[r2SCAN+rVV10] P4/nmm TaMoN(001) on P-3m1 TiS2(0001): shortest distance across = 2.61 Å, interface dipole = -3.25 eV
[DFT-r2SCAN] MgZrPd2Cu2Al2 [#115]: bulk modulus = 129 GPa
[r2SCAN+rVV10] AuSnTe [P213]: unscreened plasma energy of free electrons = 3.08 eV, lowest plasmon = 14.77 eV, sunlight absorbed by an opaque piece = 42 %, daylight through a 10 nm film = 16 %, mean interband ε2 from 800 to 2500 nm = 38
[DFT-r2SCAN] RaPa2N4 [Fd-3m]: energy above hull = 0.0 meV/atom, cohesive energy = 6.44 eV/atom, density = 9.19 g/cm³, formation energy with spin-orbit coupling = -1.696 eV/atom
[DFT-r2SCAN] Li3VO4·6H2O [#146]: elastic constant (C15) = 2.8 GPa
[r2SCAN+rVV10] amorphous Si74Ca26 oxide (remark: a learned potential made the glass): density = 2.568 g/cm³, Young's modulus = 71.161 GPa, mean coordination of the cations = 4.475, mean bond length = 1.874 Å, formation energy = -3.075 eV/atom
[r2SCAN and HSE06] CuMg2O3 [#12]: highest polar longitudinal frequency = 728 cm-1
[r2SCAN with HSE06 band edges] Sr2Sc2(B2O5)(BO3)2 [P-1], Eu on Sr's site: transition level above valence band (+1/0) = 2.89 eV, transition level below conduction band (+1/0) = 3.57 eV
[r2SCAN+SOC] Ru2PtGa4 [#139]: formation energy = -0.40 eV/atom
[r2SCAN+rVV10] Sr4Te2SeS [#10]: bulk modulus = 42 GPa
[DFT-r2SCAN] SrPd4O8 [R-3m], at 600 K: cubic forces at classical thermal displacements percent of harmonic = 23, four phonon percent of heat carrying phonons scattering = 9, tunnelling percent of conductivity = 10
[DFT-r2SCAN] HfS [#194]: spin polarisation of the current, negative for the minority spin = 0.00 %, lowest plasma frequency of any direction = 0.82 eV, highest plasma frequency of any direction = 1.06 eV, resistivity times mean free path = 152.3 10⁻¹⁶ Ω m², resistivity times mean free path, along the best axis = 138.3 10⁻¹⁶ Ω m², resistivity times mean free path, along the worst axis = 191.1 10⁻¹⁶ Ω m²
[DFT-r2SCAN] TiNiAl2 [#123]: interband ε2 (3 eV) = 14, interband ε2 (5 eV) = 8.9
[DFT-r2SCAN] BAlN2 [#29]: calculated smallest direct gap = 5.289 eV
[r2SCAN+rVV10] Rb5P4 [#12]: energy above hull = 0.0 meV/atom, cohesive energy = 2.56 eV/atom, density = 3.25 g/cm³
[TASK] RbScTe2 [#166], (11-20)-oriented surface, 6.4 Å thick layer: surface ionization energy = 4.02 eV
[DFT-r2SCAN] Sr2CaZn4Ga3 [P-4m2]: plasma frequency = 4.21 eV, rms Fermi velocity = 5.45 ×10⁵ m/s, resistivity times mean free path = 16.4 ×10⁻¹⁶ Ω m², lowest plasma frequency = 3.76 eV, highest plasma frequency = 4.42 eV, resistivity times mean free path along best axis = 15.0 ×10⁻¹⁶ Ω m²
[DFT-r2SCAN] Hf3Ni4As4 [#6]: bulk modulus = 150 GPa
[r2SCAN+SOC] Ag3SbS4 [#31] (remark: The undoped crystal's own electrons and holes change the coefficient by 10 μV/K or more up to 10¹⁸ per cm³ at 600 K and up to 10¹⁹ at 900 K, and the second set's often at heavier doping and lower temperature too. Those values, of which some even have their sign reversed, hang on the gap, and on giving electrons and holes the same relaxation time. r2SCAN usually makes a gap too narrow. HSE06 gives these bands a gap of 1.20 eV): undoped conductivity over relaxation time (a, 600 K) = 0.033 ×10¹⁸ per Ω m s, undoped conductivity over relaxation time (a, 900 K) = 0.31 ×10¹⁸ per Ω m s, undoped conductivity over relaxation time (b, 300 K) = 6.8e-05 ×10¹⁸ per Ω m s, undoped conductivity over relaxation time (b, 600 K) = 0.029 ×10¹⁸ per Ω m s, undoped conductivity over relaxation time (b, 900 K) = 0.28 ×10¹⁸ per Ω m s
[HSE06+SOC] GeSiO4 [#82], holes in the valence band (remark: The holes are so heavy that they may hop rather than move in bands, which the calculation assumes): Seebeck coefficient at 600 K (doping 1e+18 per cm³) = 914 μV/K, Seebeck coefficient at 600 K (doping 1e+19 per cm³) = 715 μV/K, Seebeck coefficient at 600 K (doping 1e+20 per cm³) = 517 μV/K, Seebeck coefficient at 600 K (doping 1e+21 per cm³) = 318 μV/K
[DFT-PBEsol] ZrRh [Cmmm]: density of states within about 0.4 eV of the Fermi level = 0.887 states/eV per atom
[WC] stannite-type Ag2ZnSnS4: calculated smallest direct gap = 0.157 eV
[r2SCAN+rVV10 with HSE06 band edges] MgGa2Se2S2 [#166], europium dopant on a magnesium site: transition level above valence band (+1/0) = 1.64 eV, transition level below conduction band (+1/0) = 0.74 eV
[DD-RSH-CAM] Al2Se3 [#9], fluorine dopant on a selenium site, 4a site at (0.2, 0.09, 0.63): transition level above valence band (+1/-1) = 2.27 eV, transition level below conduction band (+1/-1) = 1.23 eV